| Crystal | Space group | Case | Functional | Remark | Result |
|---|---|---|---|---|---|
| BeZnGe2As4 | I-4, #82 | Be 1s core level, reference: beryllium, in space group 194 | r²SCAN | - | binding energy relative to the valence band maximum 111.86 eV; shift in binding energy 0.06 eV; core-level shift in the initial-state approximation 0.11 eV; BE shift due to core-hole screening -0.05 eV |
| CoCuIn3 | P3m1, #156 | +3% (11-20) biaxial strain | HSE | - | calculated band-gap energy 0.00 eV |
| Hg2AsCl2 | C2/m, #12 | - | r2SCAN+rVV10 | - | density-of-states mass of conduction electrons 0.48 m_0; effective density of states for electrons at T = 300 K 8.3e+18 per cm³; energy distance from the lowest conduction band to the next 0.59 eV; effective hole mass 1.4 m_0; density-of-states mass md* for holes 2.3 m_0; effective valence band density of states (300 K) 8.5e+19 per cm³ |
| AuGa5Te8 | C2, #5 | (100)-oriented surface, top layer half a layer of Te, then Ga | r2SCAN+rVV10 | - | azimuthally averaged tensile surface stress 0.4 N/m |
| Y4AgGa3 | P63/mmc, #194 | - | r²SCAN | - | magnetization M 0.00 μ_B/atom |
| Rh2PdAuNi4Ge4 | I4mm, #107 | -0.8% (001) biaxial strain | rev-vdW-DF2 | - | density of states within about 0.4 eV of the Fermi energy 0.308 states/eV per atom |
| michenerite (PdBiTe) | - | (001)-oriented surface, 6.6-Å-thick slab | r²SCAN | - | E_vac − E_VBM 4.68 eV |
| NiRh3Ir3 | P63/m | - | r2SCAN+SOC | - | orbital moment μL of Ir for spins parallel to the a axis 0.020 μB |
| BaFe2In9 | P6/mmm, #191 | - | r²SCAN | - | compression modulus 48 GPa |
| Ca3Ga3N5 | P-1, #2 | - | HSE | - | calculated minimum direct band gap 2.91 eV; calculated E_gap with SO coupling 2.91 eV |
| ReP2O7 | P21 | - | r²SCAN | - | hull distance 0.0 meV per atom; E_coh 5.50 eV/atom; D_calc 4.48 g/cm^3; ΔHf (incl. SOC) -2.069 eV/atom |
| Bi2In4S9 | P21/m, #11 | - | r2SCAN+rVV10 | - | Bi-projected mean phonon frequency 75 cm^-1; In-projected mean phonon frequency 116 cm^-1; S-projected mean phonon frequency 233 cm^-1 |
| ScPt6Ga | P4/mmm, #123 | - | r²SCAN | - | bare Drude plasma energy 4.62 eV; lowest plasmon energy ħω_pl 21.11 eV; opaque-surface solar absorptance α_sol 42 %; T_lum (film thickness 10 nm) 15 %; spectral width of the hyperbolic regime 0.00 eV; avg. Im ε_inter for λ from 800 to 2500 nm 28 |
| C7H4F2Se | P21/m | - | r2SCAN+D3(BJ)-ATM | doubtful | hole effective mass (harmonic mean over directions) 7.246 m_0 |
| Na2MnGeBr6 | R3, #146 | - | r2SCAN+U+rVV10 | - | electron effective mass 1.40 m_0 |
| CdBeSe2 | Cm, #8 | free holes | HSE06+SOC | - | Seebeck coefficient at 300 K and a carrier concentration of 1e+18 cm⁻³ 449 μV/K; Seebeck coefficient at 300 K and a carrier concentration of 1e+19 cm⁻³ 258 μV/K; Seebeck coefficient at 300 K and a carrier concentration of 1e+20 cm⁻³ 107 μV/K; Seebeck coefficient at 300 K and a carrier concentration of 1e+21 cm⁻³ 35 μV/K |
| MnIr2Te6 | C2/m, #12 | (100)-oriented surface, top layer Te, then Ir | r²SCAN | - | azimuthally averaged tensile surface stress 1.2 N/m |
| Sc2NbRu3 | Cmmm, #65 | - | r²SCAN | - | average Bader volume per Sc atom 9.9 Å3; average Bader volume per Nb atom 13.3 Å3; average Bader volume per Ru atom 21.2 Å3 |
| Sr2CdAu | Amm2, #38 | - | PET-OMat-S (machine-learned potential) | - | volume per atom 32.8 Å³ per atom |
| 37.9La2O3·23.4Ga2O3·22.6WO3·16.1SiO2 glass | - | - | r2SCAN with HSE06's shift | a learned potential made the glass | calculated Tauc band gap 4.422 eV; refractive index at a wavelength of 633 nm 1.968 |
| ScMg6Zr | P4/mmm, #123 | - | r²SCAN | - | compression modulus 50 GPa |
| CaZn2Sn2 | I4/mmm, #139 | - | PET-OMAD-S (machine-learned potential) | - | lowest zone-center optical phonon frequency (negative if imaginary) 55.01 cm^-1 |
| Aurivillius-phase SrBi2Ta2O9 | Cmc21 | Sn on Bi's site, in the growth that favours it most | r2SCAN with HSE06 band edges | - | formation energy with the Fermi level at midgap 1.04 eV |
| La2Rh4GaGe3 | P-4m2 | - | r²SCAN | - | lightness (L*) 74; redness (a*) 1; CIELAB b* 1; C* value in CIELAB color space 2 |